{"formula": "Ga₂AlAsTe₃", "sg": "No. 9", "xc": "r²SCAN+rVV10", "crystallographic density Dx [g cm⁻³]": 5.19, "energy relative to competing phases [meV per atom]": 15, "cohesive energy (E_coh) [eV per atom]": 3.35}
{"formula": "IrOsO₄", "sg": "No. 109", "xc": "DFT (r2SCAN)", "bulk modulus B [GPa]": 303}